First-principles data

With DFT (r2SCAN), we obtain for TlTaS2 (space group P63/mmc) a spectral width of the transparent region above the lowest plasmon frequency of 0.00 eV, a width of the spectral range with hyperbolic behavior of 0.31 eV, a chroma of 10, a lightness L* of 58, a redness (a*) of 9 and a CIELAB b* of -4. With DFT (r2SCAN), we obtain for Li5Zr2N4 (space group P-3m1) a spectral width of the transparent region above the lowest plasmon frequency of 1.48 eV, a width of the spectral range with hyperbolic behavior of 0.88 eV, a chroma of 10, a lightness L* of 49, a redness (a*) of -1 and a CIELAB b* of -10. Calculations on BaSrGa4 (space group P6/mmm) with DFT (r2SCAN) yield a spectral width of the transparent region above the lowest plasmon frequency of 0.00 eV, a width of the spectral range with hyperbolic behavior of 0.00 eV, a chroma of 25, a lightness L* of 64, a redness (a*) of 24 and a CIELAB b* of -8. With DFT (r2SCAN), we obtain for Sr2Bi2IBr (space group P4/nmm) a spectral width of the transparent region above the lowest plasmon frequency of 0.00 eV, a width of the spectral range with hyperbolic behavior of 2.18 eV, a chroma of 46, a lightness L* of 80, a redness (a*) of -2 and a CIELAB b* of 46. With DFT (r2SCAN), we obtain for CaBiI (space group P4/nmm) a spectral width of the transparent region above the lowest plasmon frequency of 0.00 eV, a width of the spectral range with hyperbolic behavior of 2.01 eV, a chroma of 31, a lightness L* of 73, a redness (a*) of 14 and a CIELAB b* of 28. With DFT (r2SCAN), we obtain for MgTaN2 (space group P63/mmc) a spectral width of the transparent region above the lowest plasmon frequency of 0.59 eV, a width of the spectral range with hyperbolic behavior of 0.38 eV, a chroma of 16, a lightness L* of 48, a redness (a*) of -5 and a CIELAB b* of -15. With r²SCAN+rVV10, we obtain for Ba2ZnH2 (space group I4/mmm) a spectral width of the transparent region above the lowest plasmon frequency of 0.00 eV, a width of the spectral range with hyperbolic behavior of 0.12 eV, a chroma of 15, a lightness L* of 50, a redness (a*) of 15 and a CIELAB b* of -1. Calculations on LiMgAuIn (space group F-43m) with DFT (r2SCAN) yield a spectral width of the transparent region above the lowest plasmon frequency of 0.00 eV, a width of the spectral range with hyperbolic behavior of 0.00 eV, a chroma of 28, a lightness L* of 61, a redness (a*) of -7 and a CIELAB b* of -27.